Computed values

Within r²SCAN+rVV10, monoclinic C4H8CuN2O4 in P21/c, no. 14 is found to have a distance to the convex hull of 133 meV per atom, a cohesion energy of 4.52 eV/atom and a calculated density of 2.32 g cm⁻³.